First-principles data

## rhombohedral Ba2 Ga1 In1 Pt6 in R-3m, No. 166
r²SCAN results
L* value: 76
CIELAB red-green coordinate a*: 1
CIE 1976 b* coordinate: -2
C*ab: 2

## MgAu4Zn3 in P4/mmm
r²SCAN results
L* value: 88
CIELAB red-green coordinate a*: 2
CIE 1976 b* coordinate: -6
C*ab: 6

## monoclinic La4 P1 Pt1 Te2 in P2/m, No. 10
r2SCAN+rVV10 results
L* value: 59
CIELAB red-green coordinate a*: -3
CIE 1976 b* coordinate: -6
C*ab: 7

## orthorhombic Pd1 Si2 Y1 in Cmcm, No. 63
r²SCAN results
L* value: 76
CIELAB red-green coordinate a*: -2
CIE 1976 b* coordinate: 5
C*ab: 5

## Sc5Mo2C7 in Cmmm
r²SCAN results
L* value: 71
CIELAB red-green coordinate a*: 0.00
CIE 1976 b* coordinate: -2
C*ab: 2

## tetragonal Au3 Sn4 Sr2 Zn1 in P-4m2, No. 115
r²SCAN results
L* value: 77
CIELAB red-green coordinate a*: -1
CIE 1976 b* coordinate: 2
C*ab: 2

## La3S4 in I-43d
r²SCAN results
L* value: 49
CIELAB red-green coordinate a*: 0.00
CIE 1976 b* coordinate: -8
C*ab: 8

## tetragonal Au2 Sn1 Y5 in I4/mcm, No. 140
r²SCAN results
L* value: 74
CIELAB red-green coordinate a*: 5
CIE 1976 b* coordinate: 7
C*ab: 9